DFT results

When LiAlTe2 in I-42d is calculated with DFT (PBEsol), the reciprocal of the direction-averaged inverse hole effective mass is 0.413 mₑ, the Hill-averaged shear modulus G_H is 12.31 GPa, the E_VRH is 32.46 GPa, the elastic constant C11 is 41.40 GPa, the elastic constant C12 is 20.27 GPa and the elastic constant C13 is 26.38 GPa.
When MgHgSe2 in Pm (-0.5% biaxial strain in the (001) plane) is calculated with DFT (PBEsol), the reciprocal of the direction-averaged inverse hole effective mass is 0.197 mₑ, the strain energy is 0.329 meV atom⁻¹ and the average of the two in-plane principal stresses (tension taken as positive) is -0.366 GPa.
We ran r2SCAN meta-GGA on HfSi3O8 in P2/m and found that its reciprocal of the direction-averaged inverse hole effective mass is 1.603 mₑ.
We ran DFT (PBEsol) on In3BP4 in P-43m (remark: doubtful) and found that its reciprocal of the direction-averaged inverse hole effective mass is 0.466 mₑ.
We ran PBE+D3(BJ) on a sheet of WMoSSe3 in Pmn21 (3 layers) and found that its reciprocal of the direction-averaged inverse hole effective mass is 1.034 mₑ.
We ran WC on alpha-Zr2N2S (biaxially strained by +2% in the (0001) plane, cell otherwise fixed) and found that its reciprocal of the direction-averaged inverse hole effective mass is 0.434 mₑ.
When Ag3NbO4 in C2/c is calculated with DFT (PBE) (remark: doubtful), the reciprocal of the direction-averaged inverse hole effective mass is 1.914 mₑ.
We ran DFT (PBEsol) on ordered Hg0.5Zn0.5S0.5Se0.5 in P3m1 (remark: doubtful: the gap is so narrow that the bands may be inverted) and found that its reciprocal of the direction-averaged inverse hole effective mass is 0.082 mₑ.